Computed values

[r2SCAN+SOC] Ti2Ge (space group I4/mmm): unit cell volume = 193.8 Å³, number of atoms in the cell = 12, volume per atom = 16.15 Å³
[DFT (r2SCAN)] ramsdellite TiO2 (space group Pnma): unit cell volume = 136.0 Å³, number of atoms in the cell = 12
[PET-OMAD-S+D3(BJ) (machine-learned potential)] AuI (space group Cmcm): unit cell volume = 231.1 Å³, number of formula units Z = 4, volume per atom = 28.89 Å³
[PBE+rVV10L] rock salt LaP (space group Fm-3m): unit cell volume = 218.8 Å³, number of formula units Z = 4, volume per atom = 27.35 Å³
[SevenNet-0 (machine-learned potential)] TiW (space group Pm-3m): unit cell volume (2 atoms) = 31.44 Å³
[DFT-PBE] NiCuAl (space group P3m1): unit cell volume = 37.71 Å³, number of atoms in the cell = 3
[r2SCAN+rVV10] K3CuCl5 (space group C2/c): unit cell volume = 937.1 Å³, number of atoms in the cell = 36
[SevenNet-l3i5 (machine-learned potential)] ZrTi2Pd3GeSi2 (space group Cm): unit cell volume = 322.5 Å³, number of formula units Z = 2, volume per atom = 17.92 Å³
[DFT (r2SCAN)] orthorhombic perovskite LaGaO3: unit cell volume = 237.4 Å³, number of formula units Z = 4
[hybrid DFT (HSE06)] K2AlGaSe4 (space group C2): unit cell volume = 497.2 Å³, number of atoms in the cell = 16
[DFT-PBE] cubic SrTiO3 (space group Pm-3m): unit cell volume (Z = 1) = 61.35 Å³
[AM05] MgGa2Se4 (space group Fd-3m): unit cell volume = 1279 Å³, number of formula units Z = 8